With r2SCAN+rVV10, we obtain for BaLa5Bi6 (No. 12) a normalized first moment of the occupied Bi 6s projected density of states about E_F of -9.70 eV, an electron occupation of the 6p subshell per bismuth atom of 3.9 and a normalized first moment of the occupied Bi 6p projected density of states about E_F of -1.17 eV.
Calculations on DyRu2SiC (No. 63) with r²SCAN yield a normalized first moment of the occupied C 2p projected density of states about E_F of -4.40 eV.
With r²SCAN, we obtain for Zr4GeC2Bi (No. 187) a normalized first moment of the occupied C 2p projected density of states about E_F of -3.44 eV, an electron occupation of the 6s subshell per bismuth atom of 1.7, a normalized first moment of the occupied Bi 6s projected density of states about E_F of -11.75 eV, an electron occupation of the 6p subshell per bismuth atom of 3.4 and a normalized first moment of the occupied Bi 6p projected density of states about E_F of -3.65 eV.
Calculations on BaYNiS3 (Cmcm) with r²SCAN yield a normalized first moment of the occupied S 3p projected density of states about E_F of -3.72 eV.
With r2SCAN+rVV10, we obtain for GeTe (No. 166) a normalized first moment of the occupied Te 5p projected density of states about E_F of -3.58 eV.
Calculations on Ti4Ta2C3P3 (No. 15) with r²SCAN yield a normalized first moment of the occupied P 3p projected density of states about E_F of -3.62 eV.
Calculations on Y4GeSbTe2 (No. 10) with r2SCAN+rVV10 yield a normalized first moment of the occupied Te 5p projected density of states about E_F of -4.07 eV.
Calculations on Ag2BiSnSe4 (No. 160) with r²SCAN yield a normalized first moment of the occupied Sn 5s projected density of states about E_F of -5.99 eV, an electron occupation of the 5p subshell per tin atom of 1.8, an electron occupation of the 4p subshell per selenium atom of 4.6 and a normalized first moment of the occupied Se 4p projected density of states about E_F of -2.90 eV.